Computed values

[r2SCAN+rVV10 with HSE06 band edges] 3R-indium monoselenide, selenium vacancy defect (VSe), site 3a at 0 0 0.49: acceptor ionization energy (0/-1) = 1.12 eV, trap depth Ec − Et (0/-1) = 0.03 eV
[DFT-HSE06] InAl3As4 (space group P-43m), Mg on In's site: acceptor ionization energy (0/-1) = 0.09 eV, trap depth Ec − Et (0/-1) = 2.09 eV
[DFT-HSE06] Sr2ZnP2 (space group Ibam), zinc-on-strontium antisite defect (ZnSr): trap level Et − Ev (0/-2) = 0.99 eV, trap depth Ec − Et (0/-2) = 0.41 eV
[DD-RSH-CAM] ordered Mg0.25Zn0.75O (space group Pmn21), oxygen vacancy defect (VO), site 2a at 0 0.17 0.62 (remark: further charges may be stable): trap level Et − Ev (+2/0) = 3.30 eV, trap depth Ec − Et (+2/0) = 1.59 eV
[DFT-HSE06] tungsten oxytetrafluoride (space group I4), vanadium substitutional on tungsten: trap level Et − Ev (+1/0) = 1.45 eV, donor ionization energy (+1/0) = 4.83 eV, acceptor ionization energy (0/-1) = 2.41 eV, trap depth Ec − Et (0/-1) = 3.87 eV
[r2SCAN with HSE06 band edges] CaAlSiO4F (space group C2/c), calcium vacancy defect (VCa): trap level Et − Ev (-1/-2) = 2.63 eV, trap depth Ec − Et (-1/-2) = 4.63 eV
[DFT-HSE06] amorphous Ga2O3, Fe on Ga's site, mean over sites (remark: this method failed its lab check; a learned potential made the glass; only 1 of 6 sites gave a value): trap level Et − Ev (-1/-2) = 4.98 eV, trap depth Ec − Et (-1/-2) = -1.12 eV
[r2SCAN with HSE06 band edges] Ti2Ir2BiAs (space group Pm), hydrogen interstitial defect (H_i): trap level Et − Ev (+1/-1) = 1.01 eV, trap depth Ec − Et (+1/-1) = 0.23 eV
[r2SCAN with HSE06 band edges] hafnium oxide (space group Pca21), carbon substitutional on hafnium (CHf) (remark: further charges may be stable): trap level Et − Ev (-2/-3) = 4.76 eV, trap depth Ec − Et (-2/-3) = 1.33 eV, trap level Et − Ev (-3/-4) = 5.19 eV, trap depth Ec − Et (-3/-4) = 0.90 eV
[r2SCAN with HSE06 band edges] lanthanum fluorocarbonate (space group P-62m), fluorine vacancy defect (VF), site 1a at 0 0 0 (remark: The perfect crystal gains by a distortion that a defect or a carrier set off in another calculation, so it is probably unstable at 0 K, and these numbers are for the undistorted form; From another starting structure this defect rearranged the whole cell, so a lower form exists, its energies are upper limits, and its levels may be wrong): trap level Et − Ev (+1/0) = 4.78 eV, donor ionization energy (+1/0) = 2.06 eV, acceptor ionization energy (0/-1) = 5.81 eV, trap depth Ec − Et (0/-1) = 1.02 eV
[r2SCAN with HSE06 band edges] AgBiF4 (space group P4/mmm), fluorine vacancy defect (VF): trap level Et − Ev (+1/-1) = 2.96 eV, trap depth Ec − Et (+1/-1) = 0.85 eV
[r2SCAN with HSE06 band edges] AgBiSCl2 (space group Cmcm), S on Cl's site: acceptor ionization energy (0/-1) = 0.42 eV, trap depth Ec − Et (0/-1) = 1.54 eV
[r2SCAN with HSE06 band edges] Ca6SnO8 (space group Fm-3m), Al on Sn's site (remark: further charges may be stable): acceptor ionization energy (0/-1) = 1.62 eV, trap depth Ec − Et (0/-1) = 3.29 eV
[DFT-HSE06] RbIO4 (space group I41/a), interstitial Li (remark: further charges may be stable): trap level Et − Ev (+1/0) = 3.75 eV, donor ionization energy (+1/0) = 0.81 eV
[DFT-HSE06] YCuOSe (space group P4/nmm), yttrium-on-copper antisite defect (YCu): trap level Et − Ev (+2/+1) = 1.38 eV, trap depth Ec − Et (+2/+1) = 1.05 eV, trap level Et − Ev (+1/0) = 1.59 eV, donor ionization energy (+1/0) = 0.84 eV, acceptor ionization energy (0/-1) = 2.13 eV, trap depth Ec − Et (0/-1) = 0.29 eV
[DFT-HSE06] sulvanite Cu3NbTe4 (space group P-43m), niobium self-interstitial (Nb_i): trap level Et − Ev (+2/+1) = 0.22 eV, trap depth Ec − Et (+2/+1) = 1.30 eV, trap level Et − Ev (+1/0) = 1.07 eV, donor ionization energy (+1/0) = 0.45 eV, acceptor ionization energy (0/-1) = 1.39 eV, trap depth Ec − Et (0/-1) = 0.13 eV
[r2SCAN+rVV10 with HSE06 band edges] ScInTe3 (space group Cmc21), tellurium-on-indium antisite defect (TeIn): trap level Et − Ev (+1/0) = 0.42 eV, donor ionization energy (+1/0) = 0.74 eV, acceptor ionization energy (0/-1) = 0.59 eV, trap depth Ec − Et (0/-1) = 0.57 eV
[DFT-HSE06] half-Heusler NbRuSb (space group F-43m), hydrogen interstitial defect (H_i): trap level Et − Ev (+1/0) = 1.02 eV, donor ionization energy (+1/0) = 0.00 eV
[DFT-HSE06] Zn3Te2Se (space group Cc), Al on Zn's site, site 4a at 0 0.08 0: trap level Et − Ev (+1/0) = 2.21 eV, donor ionization energy (+1/0) = 0.02 eV
[r2SCAN with HSE06 band edges] beta-zinc pyrophosphate, hydrogen interstitial defect (H_i): trap level Et − Ev (+1/-1) = 3.93 eV, trap depth Ec − Et (+1/-1) = 2.00 eV
[r2SCAN with HSE06 band edges] SrVO2(SeO3)F (space group Pbca), molybdenum substitutional on vanadium (Mo_V): trap level Et − Ev (+1/0) = 2.89 eV, donor ionization energy (+1/0) = 1.60 eV
[DD-RSH-CAM] MgPSeS2 (space group C2/m), sulfur vacancy defect (VS): trap level Et − Ev (-1/-2) = 3.70 eV, trap depth Ec − Et (-1/-2) = 0.38 eV
[DD-RSH-CAM] Cs2Ac2ZrSe6 (space group C2/m), nitrogen substitutional on selenium (NSe), site 4i at 0.23 0 0.31: trap level Et − Ev (+2/+1) = 0.94 eV, trap depth Ec − Et (+2/+1) = 2.43 eV, trap level Et − Ev (+1/-1) = 1.19 eV, trap depth Ec − Et (+1/-1) = 2.18 eV
[r2SCAN with HSE06 band edges] CdBeSe2 (space group Pna21), nickel substitutional on cadmium (NiCd) (remark: further charges may be stable): trap level Et − Ev (+1/0) = 0.18 eV, donor ionization energy (+1/0) = 2.63 eV, acceptor ionization energy (0/-1) = 1.89 eV, trap depth Ec − Et (0/-1) = 0.92 eV
[DD-RSH-CAM] hafnium trisulfide (space group Cmcm), sulfur vacancy defect (VS), site 8g at 0.2 0.91 0.25: trap level Et − Ev (0/-2) = 2.02 eV, trap depth Ec − Et (0/-2) = 0.08 eV
[DD-RSH-CAM] orthorhombic cordierite Mg2Al4Si5O18, magnesium vacancy defect (VMg): trap level Et − Ev (-1/-2) = 4.24 eV, trap depth Ec − Et (-1/-2) = 5.64 eV
[DFT-HSE06] Ga2TeS2 (space group I41md), hydrogen interstitial defect (H_i): trap level Et − Ev (+1/-1) = 1.89 eV, trap depth Ec − Et (+1/-1) = 1.13 eV
[r2SCAN+rVV10 with HSE06 band edges] TiSnO3 (space group P21/m), Sb on Sn's site (remark: further charges may be stable): trap level Et − Ev (+1/0) = 2.30 eV, donor ionization energy (+1/0) = 0.78 eV, trap level Et − Ev (0/-3) = 2.60 eV, trap depth Ec − Et (0/-3) = 0.49 eV
[r2SCAN with HSE06 band edges] monazite-type bismuth phosphate, iron substitutional on bismuth (FeBi): trap level Et − Ev (+1/0) = 0.63 eV, donor ionization energy (+1/0) = 4.70 eV, acceptor ionization energy (0/-1) = 2.59 eV, trap depth Ec − Et (0/-1) = 2.73 eV
[DFT-HSE06] ordered Mg0.5Zn0.5Se (space group Cm), zinc vacancy defect (VZn), site 2a at 0.75 0 0.25 (remark: further charges may be stable): trap level Et − Ev (+2/0) = 0.64 eV, trap depth Ec − Et (+2/0) = 2.36 eV, acceptor ionization energy (0/-1) = 0.97 eV, trap depth Ec − Et (0/-1) = 2.03 eV, trap level Et − Ev (-1/-2) = 1.19 eV, trap depth Ec − Et (-1/-2) = 1.81 eV
[DFT-HSE06] MgTe (space group F-43m), interstitial H: trap level Et − Ev (+1/-1) = 1.56 eV, trap depth Ec − Et (+1/-1) = 1.77 eV
[DD-RSH-CAM] tristrontium tungstate (space group P21/c), oxygen vacancy defect (VO) (remark: further charges may be stable; From another starting structure this defect rearranged the whole cell, so a lower form exists, its energies are upper limits, and its levels may be wrong): trap level Et − Ev (+2/+1) = 4.57 eV, trap depth Ec − Et (+2/+1) = 1.38 eV, trap level Et − Ev (+1/0) = 5.02 eV